CaZn₂P₂ (space group P3̄m1) by r2SCAN+rVV10 → largest principal effective mass of holes 0.67 m0, splitting between the top two valence bands at the VBM 0.00 eV, minimum splitting between the top two valence bands near the VBM 0.00 eV, abs(E_v↑ − E_v↓) 0.00 eV